Within PET-OMat-S (machine-learned potential), In2GaAlSb4 (No. 42) is found to have a conventional cell volume of 2123 Å³ and a number of formula units Z of 8.